Task: estimate the HSE06 result for NaCd<sub>4</sub>P<sub>3</sub> (R-3m, no. 166).
Answer: ΔH<sub>f</sub> -0.24 eV/atom

Task: estimate the r²SCAN result for Hf<sub>3</sub>PdSb<sub>7</sub> (Pnma, no. 62).
Answer: ΔH<sub>f</sub> -0.47 eV/atom

Task: estimate the GGA-PBEsol result for ordered PbS<sub>0.25</sub>Se<sub>0.75</sub> (P4/mmm, no. 123).
Answer: ΔH<sub>f</sub> -0.54 eV/atom

Q: What does r²SCAN+U give for Sr<sub>2</sub>MnTaO<sub>6</sub> (I4/mmm, no. 139)?
A: The ΔH<sub>f</sub> is -3.09 eV/atom.

Q: What does r²SCAN give for CsZr<sub>9</sub>Se<sub>12</sub> (P-62m, no. 189)?
A: The ΔH<sub>f</sub> is -1.41 eV/atom.

Task: estimate the r²SCAN result for Ni5In (Cmmm).
Answer: ΔH<sub>f</sub> 0.00 eV/atom

Task: estimate the r²SCAN result for BiIn<sub>2</sub>FeO<sub>6</sub> (R3, no. 146) (remark: not the ground state).
Answer: ΔH<sub>f</sub> -1.56 eV/atom

Q: What does r²SCAN+U give for CuAu<sub>2</sub>F<sub>8</sub> (P2<sub>1</sub>/c, no. 14)?
A: The ΔH<sub>f</sub> is -1.39 eV/atom.